| Crystal | Space group | System | Method | ΔEf(q = 0) with the Fermi energy at the VBM [eV] | ΔEf(q = -1) with the Fermi energy at the VBM [eV] | ΔEf(q = -2) with the Fermi energy at the VBM [eV] | ΔEf(q = -3) with the Fermi energy at the VBM [eV] |
|---|---|---|---|---|---|---|---|
| Ru3Al2Si3 | P-1 | Al-site vacancy, 2i site at (0.42, 0.67, 0.06), under the growth conditions most favorable for the defect | r²SCAN with HSE06 band edges | 1.94 | 1.94 | 1.95 | 1.97 |